Simulation summary

crystal & symmetry & functional & remark & result \\
\hline
C3Ca2MgO9 & P31c & DFT-r2SCAN & - & volume of the conventional unit cell (30 atoms) 337.2 Å³; volume per atom 11.24 Å³ \\
beta-MoB & Cmcm & RPBE & - & cell volume V 84.35 Å³; number of atoms in the cell 8; volume per atom 10.54 Å³ \\
CdHg2Mg2Te5 & C222 & DFT-HSE06 & - & unit cell volume 1388 Å³; number of formula units Z 4; volume per atom 34.69 Å³ \\
Sb2AsS2 & C2/m & rVV10 & - & conventional cell volume 513.7 Å³; number of atoms in the cell 20 \\
ordered HgS0.25Se0.5Te0.25 & I-42m & DFT-r2SCAN & - & unit cell volume 481.9 Å³; number of atoms in the cell 16 \\
BiHgK & P3m1 & r²SCAN+rVV10 & - & unit-cell volume (Z = 1) 109.4 Å³ \\
half-Heusler ScPdBi & F-43m & MS2 & - & unit cell volume 268.0 Å³; number of atoms in the cell 12 \\
LuCu7O12 & Im-3 & DFT-r2SCAN & - & conventional cell volume 376.7 Å³; number of atoms in the cell 40 \\
KF2 & I4/mmm & vdW-DF3-opt2 & - & conventional cell volume (Z = 2) 96.79 Å³ \\
GaSc2Te & P6_3/mmc & DFT (LDA) & - & volume of the conventional unit cell 176.7 Å³; number of formula units Z 2 \\
CFe2Ge2LaY & Cm & DFT-PBEsol & - & conventional cell volume 232.9 Å³; number of atoms in the cell 14 \\
Ni2Pd & Immm & MEAM (force field) & - & unit-cell volume 74.54 Å³; number of formula units Z 2 \\
Li8O6Pb & R-3 & PET-MAD-S 1.6 (machine-learned potential) & - & volume of the unit cell (hexagonal axes, Z = 3) 412.9 Å³ \\
AsMgScTa & Pmmn & PET-OMAD-S (machine-learned potential) & - & unit cell volume (Z = 2) 162.4 Å³ \\
MnOSrTe & Cmcm & CHGNet 0.3.0 (machine-learned potential) & doubtful: it relaxed to a cell whose proportions differ from the given one's by over 8% & cell volume 406.0 Å³; number of formula units Z 4 \\
fluorite-type PtSn2 & - & HSE12s+SOC & - & conventional cell volume 267.4 Å³; number of atoms in the cell 12; volume per atom 22.28 Å³ \\